{"compound": "orthorhombic aluminum vanadium sulfide (AlVS4)", "space_group": "I222, orthorhombic", "system": "(010) slab", "method": "r2SCAN+rVV10", "surface energy [J/m^2]": 0.15}
{"compound": "trigonal barium bismuth oxide (BaBi2O6)", "space_group": "P-31m, trigonal", "system": "(11-22) slab", "method": "r2SCAN+rVV10", "surface energy [J/m^2]": 0.91}